BaZn2Sb2 (Pnma) by r2SCAN+rVV10 => magnetic moment 0.00 μB per formula unit
monoclinic MnGa2I8 (#12) by r2SCAN+U+rVV10 => total magnetization 0.00 μB per formula unit
Zr3Al (Pm-3m) by HSE06 => magnetic moment 0.00 μB/formula unit
tetragonal TaCo4Al3 (#139) by r²SCAN => magnetic moment 2.25 μB per formula unit
tetragonal NbPt (#129) by r²SCAN => magnetic moment per formula unit 0.00 μB
rhombohedral SrRhF6 (#148) by HSE06 (remark: doubtful: it relaxed to a cell whose proportions differ from the given one's by over 8%) => net magnetic moment 1.00 μB per formula unit
monoclinic Rh2Co (#12) by vdW-DF2 (remark: another spin order may be lower) => magnetic moment per formula unit 2.09 μB
monoclinic Pb2YSbO6 (#15) by r²SCAN => total spin moment 0.00 μB per formula unit
L10-ordered MnIr by r²SCAN => total spin moment 0.00 μB per formula unit
cubic CaH2F2 (#205) by r²SCAN => total spin moment per formula unit 0.00 μB
niningerite (MgS) by HSEsol => net moment 0.00 μB/formula unit
triclinic Ta48ReSi15 (#1) by r²SCAN => total spin moment 0.00 μB per formula unit
trigonal Hf2BBi2 (#164) by revTPSS => magnetic moment per formula unit 0.00 μB
Gd4Si2O7S3 (I41/amd) by r²SCAN (remark: the magnetic order is undecided) => magnetic moment 0.00 μB/formula unit
CaBeI4 (P21/c) by r2SCAN+rVV10 => net moment 0.00 μB/formula unit
orthorhombic MnRhSi (#62) by r²SCAN => total spin moment 3.83 μB per formula unit
orthorhombic La4Cu4O9 (#25) by r2SCAN+U => total magnetic moment 0.00 μB/formula unit
TaMoN2 (P3m1) by r²SCAN => total magnetization 0.00 μB per formula unit
monoclinic Fe19Ge12 (#5) by r²SCAN => net magnetic moment 46.05 μB/formula unit
monoclinic Y3Ga3Al (#12) by r²SCAN => total magnetic moment per formula unit 1.27 μB
tetragonal SrZrN2 (#129) by GGA-PBE => net moment 0.00 μB/formula unit
Co3Ni (P63/mmc) by LDA => magnetic moment per formula unit 5.35 μB
hexagonal LaPO4 (#181) by GGA-PBE => net magnetic moment 0.00 μB per formula unit
Mg2Hg2SF6 (Fd-3m) by r²SCAN => total magnetic moment 0.00 μB per formula unit